First-principles data

Zr2Ga3Al3 [#47] | r2SCAN | Zr 4d orbital occupancy per atom 3.4 | occupied Zr 4d band center relative to the Fermi level -2.89 eV | Ga 4s orbital occupancy per atom 1.0 | occupied Ga 4s band center relative to the Fermi level -7.13 eV | Ga 4p orbital occupancy per atom 2.1 | occupied Ga 4p band center relative to the Fermi level -4.07 eV
Tl3TaSe4 [I-43m], holes | r²SCAN + SOC | peak relaxation-time-normalized power factor at 300 K 30 ×10¹⁰ W/(m K² s) | peak relaxation-time-normalized power factor at 600 K 51 ×10¹⁰ W/(m K² s) | peak relaxation-time-normalized power factor at 900 K 63 ×10¹⁰ W/(m K² s)